compound & symmetry & system & theory & remark & result \\
\hline
C$_{19}$H$_{15}$NO$_{2}$S & P-1 & - & r2SCAN+rVV10 & - & energy offset between the first and second valence bands 0.37 eV \\
BaCo$_{3}$(P$_{2}$O$_{7}$)$_{2}$ & P2$_{1}$/c & - & r2SCAN+U & - & total magnetic moment per atom 0.00 μB/atom \\
hexagonal Pd$_{2}$Ge & - & - & the RPA on formation and cohesion (on r2SCAN's orbitals) & - & formation energy in the random phase approximation -0.56 eV atom⁻¹; RPA cohesive energy 4.23 eV atom⁻¹ \\
AgInTe$_{2}$(110) on HgCdTe$_{2}$(100) [zincblende (110)], lattice match 2 & - & - & r2SCAN+rVV10 & - & ideal work of separation 0.73 J/m²; distance between the closest film and substrate atoms 2.78 Å; interface dipole 0.19 eV \\
Mo$_{2}$CoPt$_{2}$CuAl$_{2}$ & P-4m2 & in the unit cell of Ti$_{2}$CoPt$_{2}$CuAl$_{2}$ & N12 & - & near-Fermi-level density of states (DOS, window half-width ≈ 0.2 eV) 1.353 states/eV per atom; spin polarization near the Fermi level -14.65 %; largest atomic spin magnetic moment 1.002 μB \\
Y$_{2}$NiAl$_{2}$ & Immm & - & r2SCAN & - & worst-axis resistivity scaling figure of merit ρ$_{0}$ × λ 29.2 ×10⁻¹⁶ Ω m² \\
MgCdGe2As4 & I-4 & Sb on Ge's site, site 2d at 0 0.5 0.75 & HSE06 & - & ε(+/0) − E$_{v}$ 1.11 eV; E$_{c}$ − ε(+/0) 0.00 eV \\
LiYGe$_{2}$Se$_{4}$ & Cm & - & r2SCAN & - & shear modulus G 26 GPa; Young's modulus 64 GPa \\
Cs$_{3}$PbCd$_{2}$Br$_{9}$ & P-3m1 & - & r2SCAN+rVV10 shifted to the HSE06 gap & - & refractive index at 589 nm (E ⊥ c) 2.05; real part of the refractive index for E ∥ c at 589 nm 2.06 \\
C$_{16}$H$_{16}$N$_{4}$O & P-1 & - & r2SCAN+rVV10 shifted to the HSE06 gap & - & index of refraction at 9° to the b-axis for a wavelength of 589 nm 1.65; refractive index at 589 nm for light polarized at 32° to a 1.85; principal index of refraction at λ = 589 nm with vibration direction 30° from c 2.35 \\
PtGa & P6/mmm & - & r2SCAN & - & cell volume per atom 17.6 Å3/atom \\
ordered inverse spinel Zn$_{2}$TiO$_{4}$ & - & - & r2SCAN & - & max. phonon frequency 721 cm-1; zone-center wavenumber ν$_{LO}$ of the highest longitudinal mode 721 cm-1; first moment of the normalized phonon density of states 340 cm-1; T$_{D}$ derived from the average phonon frequency 653 K; widest phononic band gap 10 cm-1; zero-point energy 63.3 meV/atom \\
BiRuTe & P2$_{1}$/c & positive charge carriers (holes) & r2SCAN with spin–orbit coupling & The undoped crystal's own electrons and holes change the coefficient by 10 μV/K or more up to 10¹⁹ per cm³ at 600 K and up to 10²⁰ at 900 K, and the second set's often at heavier doping and lower temperature too. Those values, of which some even have their sign reversed, hang on the gap, and on giving electrons and holes the same relaxation time. r2SCAN usually makes a gap too narrow. HSE06 gives these bands a gap of 0.76 eV & thermoelectric power (TEP) at 600 K with doping of 1e+18 per cubic centimetre 70 μV/K; thermoelectric power (TEP) at 600 K with doping of 1e+19 per cubic centimetre 383 μV/K; thermoelectric power (TEP) at 600 K with doping of 1e+20 per cubic centimetre 247 μV/K; thermoelectric power (TEP) at 600 K with doping of 1e+21 per cubic centimetre 111 μV/K \\
CdBe4Te5 & I-4m2 & at 300 K & r2SCAN+rVV10 & - & median heat-carrier speed in the least thermally conductive direction 1.9 km/s; median heat-carrier lifetime in the least thermally conductive direction 150 ps \\
(010)-oriented Co$_{3}$Al$_{2}$Si$_{3}$ surface & P-1 & outermost layer Si, subsurface Al & r2SCAN & - & magnetization integrated within the sphere around each topmost Co atom 0.02 μB \\
Cu$_{2}$SnTe$_{3}$(010) on Pr$_{2}$O$_{2}$Te(103) & - & - & r2SCAN+rVV10 & this method failed a lab check: work of separation & work of separation W$_{sep}$ 0.584 J/m² \\